{"compound": "rhombohedral La3YGa4O12", "space_group": "R3c", "method": "a learned potential, harmonic, on a structure that the potential relaxed and DFT didn't", "ratio of the lowest phonon gap's upper edge to its lower (1 if there is no gap) by a learned potential": 1.04, "zero-point energy by a learned potential [meV per atom]": 61.6, "vibrational entropy at 298 K by a learned potential [J/(mol K)]": 418}
{"compound": "orthorhombic Mg4BAsSe4", "space_group": "Cmc21", "method": "PET-MAD, harmonic, on a structure that the potential relaxed and DFT didn't", "ratio of the lowest phonon gap's upper edge to its lower (1 if there is no gap) by a learned potential": 1.18, "zero-point energy by a learned potential [meV per atom]": 39.9, "vibrational entropy at 298 K by a learned potential [J/(mol K)]": 295}
{"compound": "orthorhombic LiCu2PS4", "space_group": "Pmn21", "method": "a learned potential, harmonic, on a structure that the potential relaxed and DFT didn't", "ratio of the lowest phonon gap's upper edge to its lower (1 if there is no gap) by a learned potential": 1.08, "zero-point energy by a learned potential [meV per atom]": 48.1, "vibrational entropy at 298 K by a learned potential [J/(mol K)]": 213.6}
{"compound": "cubic beryllium carbide (Be2C)", "space_group": "Fm-3m", "experimental value": "standard entropy 3.9 cal/(mol K) (298 K)", "method": "a learned potential, harmonic, on a structure that the potential relaxed and DFT didn't", "ratio of the lowest phonon gap's upper edge to its lower (1 if there is no gap) by a learned potential": 1, "zero-point energy by a learned potential [meV per atom]": 117.3, "vibrational entropy at 298 K by a learned potential [J/(mol K)]": 18.6}
{"compound": "monoclinic La2BeO4", "space_group": "P21/c", "method": "a learned potential, harmonic, on a structure that the potential relaxed and DFT didn't", "ratio of the lowest phonon gap's upper edge to its lower (1 if there is no gap) by a learned potential": 1.09, "zero-point energy by a learned potential [meV per atom]": 67.4, "vibrational entropy at 298 K by a learned potential [J/(mol K)]": 142.8}
{"compound": "rhombohedral Zn3WO6", "space_group": "R3", "method": "PET-MAD, harmonic, on a structure that the potential relaxed and DFT didn't", "ratio of the lowest phonon gap's upper edge to its lower (1 if there is no gap) by a learned potential": 1.05, "zero-point energy by a learned potential [meV per atom]": 61.7, "vibrational entropy at 298 K by a learned potential [J/(mol K)]": 222}
{"compound": "Cu2Zn3S4", "space_group": "Cm", "method": "a learned potential, harmonic, on a structure that the potential relaxed and DFT didn't", "ratio of the lowest phonon gap's upper edge to its lower (1 if there is no gap) by a learned potential": 1.22, "zero-point energy by a learned potential [meV per atom]": 37.9, "vibrational entropy at 298 K by a learned potential [J/(mol K)]": 284.4}
{"compound": "tetragonal Hf4NiSi", "space_group": "I422", "method": "a learned potential, harmonic, on a structure that the potential relaxed and DFT didn't", "ratio of the lowest phonon gap's upper edge to its lower (1 if there is no gap) by a learned potential": 1.15, "zero-point energy by a learned potential [meV per atom]": 27.5, "vibrational entropy at 298 K by a learned potential [J/(mol K)]": 225.6}
{"compound": "monoclinic Au2HfO5", "space_group": "P21/c", "method": "PET-MAD, harmonic, on a structure that the potential relaxed and DFT didn't", "ratio of the lowest phonon gap's upper edge to its lower (1 if there is no gap) by a learned potential": 1.11, "zero-point energy by a learned potential [meV per atom]": 66.0, "vibrational entropy at 298 K by a learned potential [J/(mol K)]": 168.0}
{"compound": "hexagonal Ba3SiO", "space_group": "P63/m", "method": "a learned potential, harmonic, on a structure that the potential relaxed and DFT didn't", "ratio of the lowest phonon gap's upper edge to its lower (1 if there is no gap) by a learned potential": 1.11, "zero-point energy by a learned potential [meV per atom]": 25.3, "vibrational entropy at 298 K by a learned potential [J/(mol K)]": 205.5}
{"compound": "monoclinic Ba3Nb32VO56", "space_group": "Pm", "system": "element: V", "method": "a learned potential, harmonic, on a structure that the potential relaxed and DFT didn't", "ratio of the lowest phonon gap's upper edge to its lower (1 if there is no gap) by a learned potential": 1, "zero-point energy by a learned potential [meV per atom]": 67.6, "vibrational entropy at 298 K by a learned potential [J/(mol K)]": 1619, "mean frequency of V's vibrations by a learned potential [cm⁻¹]": 248, "root-mean-square displacement of V along one axis at 298 K by a learned potential [Å]": 0.070}
{"compound": "monoclinic CoSnNb2O8", "space_group": "C2/m", "method": "a learned potential, harmonic, on a structure that the potential relaxed and DFT didn't", "ratio of the lowest phonon gap's upper edge to its lower (1 if there is no gap) by a learned potential": 1, "zero-point energy by a learned potential [meV per atom]": 70.4, "vibrational entropy at 298 K by a learned potential [J/(mol K)]": 215}
{"compound": "orthorhombic Ba11Mn24GeSb24", "space_group": "Imm2", "system": "element: Ge", "method": "a learned potential, harmonic, on a structure that the potential relaxed and DFT didn't", "ratio of the lowest phonon gap's upper edge to its lower (1 if there is no gap) by a learned potential": 1, "zero-point energy by a learned potential [meV per atom]": 21.1, "vibrational entropy at 298 K by a learned potential [J/(mol K)]": 2628, "mean frequency of Ge's vibrations by a learned potential [cm⁻¹]": 57, "root-mean-square displacement of Ge along one axis at 298 K by a learned potential [Å]": 0.294}
{"compound": "NiGeWO6", "space_group": "Pbcn", "method": "PET-OMat, harmonic, on a structure that the potential relaxed and DFT didn't", "ratio of the lowest phonon gap's upper edge to its lower (1 if there is no gap) by a learned potential": 1, "zero-point energy by a learned potential [meV per atom]": 72.5, "vibrational entropy at 298 K by a learned potential [J/(mol K)]": 153.9}
{"compound": "triclinic Li4Mn2Ti3V3O16", "space_group": "P1", "method": "a learned potential, harmonic, on a structure that the potential relaxed and DFT didn't", "ratio of the lowest phonon gap's upper edge to its lower (1 if there is no gap) by a learned potential": 1, "zero-point energy by a learned potential [meV per atom]": 74.8, "vibrational entropy at 298 K by a learned potential [J/(mol K)]": 442}
{"compound": "trigonal CrTiNbO6", "space_group": "P3", "method": "a learned potential, harmonic, on a structure that the potential relaxed and DFT didn't", "ratio of the lowest phonon gap's upper edge to its lower (1 if there is no gap) by a learned potential": 1.02, "zero-point energy by a learned potential [meV per atom]": 74.8, "vibrational entropy at 298 K by a learned potential [J/(mol K)]": 138.6}